Computed values

CaScZrPt2 [I-4m2] | r2SCAN meta-GGA (remark: metallic, and in good metals electrons carry most of the heat) | K/μ 3.61 | longitudinal elastic wave velocity (vl) 4.14 km s⁻¹ | transverse acoustic velocity 1.86 km s⁻¹ | vm 2.10 km s⁻¹ | Debye temp. 220 K | minimum lattice contribution to the thermal conductivity 0.54 W/(m·K)
monoclinic Sr₃PtIn [C2/m, #12] | r2SCAN meta-GGA (remark: metallic, and in good metals electrons carry most of the heat) | K/μ 2.23 | longitudinal elastic wave velocity (vl) 2.91 km s⁻¹ | transverse acoustic velocity 1.54 km s⁻¹ | vm 1.72 km s⁻¹ | Debye temp. 156 K | minimum lattice contribution to the thermal conductivity 0.31 W/(m·K)
orthorhombic Ba₂SnTe₅ [Pnma, #62] | r2SCAN+rVV10 | K/μ 1.64 | longitudinal elastic wave velocity (vl) 3.07 km s⁻¹ | transverse acoustic velocity 1.78 km s⁻¹ | vm 1.97 km s⁻¹ | Debye temp. 177 K | minimum lattice contribution to the thermal conductivity 0.33 W/(m·K)
orthorhombic tantalum pentoxide [Pbam, #55] | r2SCAN meta-GGA | K/μ 1.02 | longitudinal elastic wave velocity (vl) 2.93 km s⁻¹ | transverse acoustic velocity 1.91 km s⁻¹ | vm 2.10 km s⁻¹ | Debye temp. 241 K | minimum lattice contribution to the thermal conductivity 0.56 W/(m·K); vs measured: Ta2O5 (phase not stated): longitudinal speed of sound = 4.8 km/s (textured polycrystalline sputtered film), transverse speed of sound = 2.6 km/s (textured polycrystalline sputtered film)
monoclinic In₃GaN₄ [Cm, #8] | r2SCAN meta-GGA | K/μ 2.30 | longitudinal elastic wave velocity (vl) 5.92 km s⁻¹ | transverse acoustic velocity 3.11 km s⁻¹ | vm 3.48 km s⁻¹ | Debye temp. 425 K | minimum lattice contribution to the thermal conductivity 1.1 W/(m·K)
monoclinic Ca₃PtAl₃ [C2/m, #12] | r2SCAN meta-GGA (remark: metallic, and in good metals electrons carry most of the heat) | K/μ 1.99 | longitudinal elastic wave velocity (vl) 4.59 km s⁻¹ | transverse acoustic velocity 2.52 km s⁻¹ | vm 2.81 km s⁻¹ | Debye temp. 286 K | minimum lattice contribution to the thermal conductivity 0.63 W/(m·K)
PbCo2(HPO3)3 [Cm] | r2SCAN+U | K/μ 2.37 | longitudinal elastic wave velocity (vl) 5.24 km s⁻¹ | transverse acoustic velocity 2.72 km s⁻¹ | vm 3.05 km s⁻¹ | Debye temp. 401 K | minimum lattice contribution to the thermal conductivity 1.2 W/(m·K)
trigonal Cd₃Te₂S [P3m1, #156] | r2SCAN+rVV10 | K/μ 3.35 | longitudinal elastic wave velocity (vl) 3.44 km s⁻¹ | transverse acoustic velocity 1.59 km s⁻¹ | vm 1.79 km s⁻¹ | Debye temp. 170 K | minimum lattice contribution to the thermal conductivity 0.37 W/(m·K)
cubic Fe₁₅Si [Pm-3m, #221] | r2SCAN meta-GGA (remark: metallic, and in good metals electrons carry most of the heat) | K/μ 2.66 | longitudinal elastic wave velocity (vl) 5.87 km s⁻¹ | transverse acoustic velocity 2.93 km s⁻¹ | vm 3.29 km s⁻¹ | Debye temp. 432 K | minimum lattice contribution to the thermal conductivity 1.3 W/(m·K)
LaMgRu [Cmce] | r2SCAN meta-GGA (remark: metallic, and in good metals electrons carry most of the heat) | K/μ 2.25 | longitudinal elastic wave velocity (vl) 3.74 km s⁻¹ | transverse acoustic velocity 1.97 km s⁻¹ | vm 2.21 km s⁻¹ | Debye temp. 227 K | minimum lattice contribution to the thermal conductivity 0.51 W/(m·K)
monoclinic Hf₂ZnSi [P2₁/m, #11] | r2SCAN meta-GGA (remark: metallic, and in good metals electrons carry most of the heat) | K/μ 1.59 | longitudinal elastic wave velocity (vl) 4.98 km s⁻¹ | transverse acoustic velocity 2.91 km s⁻¹ | vm 3.23 km s⁻¹ | Debye temp. 369 K | minimum lattice contribution to the thermal conductivity 0.89 W/(m·K)
tetragonal Sc₂MgSnN [P4/mmm, #123] | r2SCAN meta-GGA (remark: metallic, and in good metals electrons carry most of the heat) | K/μ 1.35 | longitudinal elastic wave velocity (vl) 6.61 km s⁻¹ | transverse acoustic velocity 4.04 km s⁻¹ | vm 4.46 km s⁻¹ | Debye temp. 515 K | minimum lattice contribution to the thermal conductivity 1.2 W/(m·K)
TmCrB4 [Pbam] | r2SCAN meta-GGA (remark: metallic, and in good metals electrons carry most of the heat) | K/μ 0.97 | longitudinal elastic wave velocity (vl) 8.12 km s⁻¹ | transverse acoustic velocity 5.35 km s⁻¹ | vm 5.86 km s⁻¹ | Debye temp. 822 K | minimum lattice contribution to the thermal conductivity 2.3 W/(m·K)
orthorhombic MgTiAu₄ [Cmmm, #65] | r2SCAN meta-GGA (remark: metallic, and in good metals electrons carry most of the heat) | K/μ 3.01 | longitudinal elastic wave velocity (vl) 3.82 km s⁻¹ | transverse acoustic velocity 1.83 km s⁻¹ | vm 2.06 km s⁻¹ | Debye temp. 238 K | minimum lattice contribution to the thermal conductivity 0.63 W/(m·K)
rhombohedral BaAu₄In₂Bi [R-3m, #166] | r2SCAN meta-GGA (remark: metallic, and in good metals electrons carry most of the heat) | K/μ 3.91 | longitudinal elastic wave velocity (vl) 2.76 km s⁻¹ | transverse acoustic velocity 1.20 km s⁻¹ | vm 1.36 km s⁻¹ | Debye temp. 138 K | minimum lattice contribution to the thermal conductivity 0.33 W/(m·K)
orthorhombic CaPdSi [Imm2, #44] | r2SCAN meta-GGA (remark: metallic, and in good metals electrons carry most of the heat) | K/μ 2.14 | longitudinal elastic wave velocity (vl) 5.37 km s⁻¹ | transverse acoustic velocity 2.88 km s⁻¹ | vm 3.22 km s⁻¹ | Debye temp. 359 K | minimum lattice contribution to the thermal conductivity 0.87 W/(m·K)
hexagonal plutonium trichloride [P6₃/m, #176] | r2SCAN meta-GGA | K/μ 1.93 | longitudinal elastic wave velocity (vl) 3.41 km s⁻¹ | transverse acoustic velocity 1.89 km s⁻¹ | vm 2.10 km s⁻¹ | Debye temp. 213 K | minimum lattice contribution to the thermal conductivity 0.46 W/(m·K)
β-LiUO₂(AsO₄) | r2SCAN meta-GGA | K/μ 2.15 | longitudinal elastic wave velocity (vl) 3.88 km s⁻¹ | transverse acoustic velocity 2.08 km s⁻¹ | vm 2.32 km s⁻¹ | Debye temp. 284 K | minimum lattice contribution to the thermal conductivity 0.75 W/(m·K)
Mn3Fe2Ge3 [P63/mcm] | r2SCAN meta-GGA (remark: metallic, and in good metals electrons carry most of the heat) | K/μ 2.32 | longitudinal elastic wave velocity (vl) 4.86 km s⁻¹ | transverse acoustic velocity 2.54 km s⁻¹ | vm 2.84 km s⁻¹ | Debye temp. 354 K | minimum lattice contribution to the thermal conductivity 0.97 W/(m·K)
cubic SrScRh₄ [F-43m, #216] | r2SCAN meta-GGA (remark: metallic, and in good metals electrons carry most of the heat) | K/μ 3.20 | longitudinal elastic wave velocity (vl) 4.97 km s⁻¹ | transverse acoustic velocity 2.33 km s⁻¹ | vm 2.63 km s⁻¹ | Debye temp. 301 K | minimum lattice contribution to the thermal conductivity 0.79 W/(m·K)
monoclinic PbBe₂(PO₄)₂ [P2₁/c, #14] | r2SCAN meta-GGA | K/μ 1.77 | longitudinal elastic wave velocity (vl) 5.46 km s⁻¹ | transverse acoustic velocity 3.10 km s⁻¹ | vm 3.45 km s⁻¹ | Debye temp. 450 K | minimum lattice contribution to the thermal conductivity 1.2 W/(m·K)
BaPd5Ga2 [Immm] | r2SCAN meta-GGA (remark: metallic, and in good metals electrons carry most of the heat) | K/μ 2.52 | longitudinal elastic wave velocity (vl) 4.10 km s⁻¹ | transverse acoustic velocity 2.09 km s⁻¹ | vm 2.34 km s⁻¹ | Debye temp. 264 K | minimum lattice contribution to the thermal conductivity 0.66 W/(m·K)
monoclinic Zr₄Rh₅Ir [C2/m, #12] | r2SCAN meta-GGA (remark: metallic, and in good metals electrons carry most of the heat) | K/μ 3.00 | longitudinal elastic wave velocity (vl) 5.19 km s⁻¹ | transverse acoustic velocity 2.49 km s⁻¹ | vm 2.80 km s⁻¹ | Debye temp. 326 K | minimum lattice contribution to the thermal conductivity 0.87 W/(m·K)
cubic CaPt₄Sn₁₂ [Im-3, #204] | r2SCAN meta-GGA (remark: metallic, and in good metals electrons carry most of the heat) | K/μ 5.98 | longitudinal elastic wave velocity (vl) 3.43 km s⁻¹ | transverse acoustic velocity 1.27 km s⁻¹ | vm 1.44 km s⁻¹ | Debye temp. 147 K | minimum lattice contribution to the thermal conductivity 0.39 W/(m·K)